First-principles data

optB88-vdW predicts that Y2Mn2Ga2Ge (C2/m) has a density of states N(E) averaged over approximately EF ± 0.2 eV of 0.691 states/eV per atom.

r²SCAN predicts that the random-alloy phase of (Ga0.75Al0.25)2O3 (#167) has an average Ga–O bond length of 1.99 angstrom and an average Al–O bond length of 1.93 angstrom.

r2SCAN+rVV10 with HSE06 band edges gives cubic K2SnCl6 (100) with a tetragonal CaO2 (001) overlayer a valence-band edge of CaO2 above that of K2SnCl6 of 0.64 eV and a conduction-band edge of CaO2 above that of K2SnCl6 of 2.06 eV.

r²SCAN gives Rb3TiF7 (#127) a hole Fröhlich parameter αh of 23.4 and a mean polar LO phonon energy of 30 meV.